At the DFT-r2SCAN level, intermetallic Ca4Ni3Zn (#25) shows a bare intraband plasma frequency ħω_p of 3.10 eV, a minimum unscreened plasma energy over polarizations of 1.95 eV, a lowest-energy plasmon of 6.14 eV, a −ε1/ε2 at 633 nm of 0.23, a solar absorptance of an opaque sample of 42 % and a light transmittance τv of a 10 nm layer of 32 %.
At the DFT-r2SCAN level, intermetallic Ta5Mn (#123) shows a bare intraband plasma frequency ħω_p of 6.44 eV, a minimum unscreened plasma energy over polarizations of 4.30 eV, a lowest-energy plasmon of 21.84 eV, a −ε1/ε2 at 633 nm of 0.07, a solar absorptance of an opaque sample of 36 % and a light transmittance τv of a 10 nm layer of 21 %.
According to DFT-r2SCAN, ErZn2 (Imma) has a bare intraband plasma frequency ħω_p of 4.39 eV, a minimum unscreened plasma energy over polarizations of 3.90 eV, a lowest-energy plasmon of 13.53 eV, a −ε1/ε2 at 633 nm of 0.59, a solar absorptance of an opaque sample of 37 % and a light transmittance τv of a 10 nm layer of 38 %.
At the DFT-r2SCAN level, intermetallic Sc2Hf2Ag (#139) shows a bare intraband plasma frequency ħω_p of 3.30 eV, a minimum unscreened plasma energy over polarizations of 2.70 eV, a lowest-energy plasmon of 7.66 eV, a −ε1/ε2 at 633 nm of 0.42, a solar absorptance of an opaque sample of 40 % and a light transmittance τv of a 10 nm layer of 35 %.
At the DFT-r2SCAN level, Ca2Rh4Ga3Ge (P-4m2) shows a bare intraband plasma frequency ħω_p of 3.78 eV, a minimum unscreened plasma energy over polarizations of 2.86 eV, a lowest-energy plasmon of 13.08 eV, a −ε1/ε2 at 633 nm of 0.31, a solar absorptance of an opaque sample of 37 % and a light transmittance τv of a 10 nm layer of 26 %.